At the HSE level, a random alloy of CaMo0.25Fe0.75O3 (Pnma) shows a calculated band gap Eg of 1.16 eV.